Simulation summary

lithium aluminum ditelluride (space group No. 122)
functional: r²SCAN+rVV10, for one domain at 0 K
size of the longitudinal piezoelectric coefficient d along c: 0.0 pC/N

Cu4CdZnO8 (space group I-4m2)
functional: HSE
calculated band gap: 2.36 eV

ZrP2S6 (space group No. 43)
functional: r²SCAN and r²SCAN+rVV10
remark: signs depend on the cell's orientation
electrons' part of the Pockels coefficient (r23): 3.32 pm/V
electrons' part of the Pockels coefficient (r33): -1.83 pm/V
electrons' part of the Pockels coefficient (r42): 2.72 pm/V
electrons' part of the Pockels coefficient (r13): 0.30 pm/V
electrons' part of the Pockels coefficient (r51): 0.20 pm/V

Na2CrZr2S6 (space group C2/m)
functional: r²SCAN
net moment: 0.19 μB per atom